DFT results

crystal  symmetry  method  bulk modulus B0 [GPa]
orthorhombic NiGeS  Pca2₁  r²SCAN  125